{"compound": "ZrNbSe4", "space_group": "P2/m", "system": "two-dimensional crystal, 1 layer", "method": "r²SCAN+D3(BJ)", "cleavage energy [J/m²]": 0.4}
{"compound": "Cu2CoTeO6", "space_group": "I212121", "method": "r²SCAN+U", "net magnetic moment μ [μ_B/atom]": 0.0}